DFT results

Compound & Symmetry & Case & Method & Migration barrier in all three dimensions [eV] \\
\hline
GaAs & F-43m & O migration by the interstitial mechanism, zinc-blende, charge 0 & DFT (r2SCAN) & 1.64 \\